| crystal | space group | functional | volume of the conventional unit cell (112 atoms) [Å³] |
|---|---|---|---|
| SbS7F48 | Im-3m | rev-vdW-DF2 | 1718 |